{"compound": "CuCdAlTe₃", "space_group": "I4̄2d", "system": "(105) slab", "method": "r2SCAN+rVV10", "surface formation energy [J/m^2]": 0.50}
{"compound": "NaTlTe₂", "space_group": "P6̄m2", "method": "r2SCAN+rVV10", "reflectivity (450 nm) [%]": 25, "reflectivity (550 nm) [%]": 22, "reflectivity (633 nm) [%]": 34, "reflectivity (650 nm) [%]": 37}
{"compound": "ScMgCo", "space_group": "I4mm", "method": "r2SCAN", "magnitude of e²qQ/h at the Mg site [MHz]": 1.25, "highest ν_NQR(Mg) [MHz]": 0.374, "electric field gradient Vzz at Co [×10²¹ V/m²]": 1.93, "quadrupole asymmetry parameter for cobalt": 0.00, "magnitude of e²qQ/h at the Co site [MHz]": 19.6, "highest ν_NQR(Co) [MHz]": 4.20}
{"compound": "Fr₂NaRuF₆", "space_group": "Fm3̄m", "method": "r2SCAN", "average QTAIM atomic volume of Fr [Å³]": 34.0, "average QTAIM atomic volume of Na [Å³]": 8.9, "average QTAIM atomic volume of Ru [Å³]": 12.1, "average QTAIM atomic volume of F [Å³]": 14.5}